Computed values

We ran PBE+D3 on half-Heusler TiCoSb [F-43m] and found that its unit cell volume is 197.2 Å³ and its number of atoms in the cell is 12. When V₃B₇ [P6/m] is calculated with r2SCAN, the unit cell volume (Z = 2) is 160.6 Å³. When TiTaO₄ [C2] is calculated with r²SCAN+U, the unit cell volume is 316.1 Å³, the number of formula units Z is 4 and the volume per atom is 13.17 Å³. We ran r2SCAN on Ca₂MgPt₄Ga₃ [P4̄m2] and found that its unit cell volume (Z = 1) is 188.2 Å³. When Ga₂Al₂P₃As [Cm] is calculated with GFN1-xTB (tight binding), the unit cell volume is 352.3 Å³ and the number of formula units Z is 2. When Ba2Sr3Pt [Immm] is calculated with r2SCAN, the unit cell volume is 609.1 Å³ and the number of atoms in the cell is 12. We ran r2SCAN on Sb5(PO4)6 [P1] and found that its unit cell volume is 514.5 Å³, its number of formula units Z is 1 and its volume per atom is 14.70 Å³. We ran r2SCAN on Eu-123 (Ba₂EuCu₃O₆) and found that its unit cell volume (Z = 1) is 178.6 Å³.